DFT results

compound; space group; theory; result
HgZnTe2; P63mc; vdW-DF2; cell volume (8 atoms) 299.3 Å³
CaCd2C3N6; C2/m; DFT-LDA; cell volume (Z = 2) 307.6 Å³